Simulation summary

At the r2SCAN level, GePdU (Pnma) shows a PDOS(E$_F$) of uranium 6d orbitals per eV per atom of U of 0.30, a PDOS(E$_F$) of uranium 5f orbitals per eV per atom of U of 1.20, a PDOS(E$_F$) of palladium 4d orbitals per eV per atom of Pd of 0.16, a PDOS(E$_F$) of germanium 4s orbitals per eV per atom of Ge of 0.011 and a PDOS(E$_F$) of germanium 4p orbitals per eV per atom of Ge of 0.18.
According to HSE06, Ge$_3$PdSr (I4mm) (at 5 GPa) has a lowest optical phonon frequency at Γ (imaginary shown as negative) of 98.40 cm-1.
At the HSE06 level, Os3Al2Ge2Si (P-4n2) shows an atomic volume of 14.4 Å³ per atom.
At the r2SCAN+U level, CrF$_7$Pb$_2$ (P2$_1$/c) shows a magnetisation μ$_{0M}$ of 0.24 T.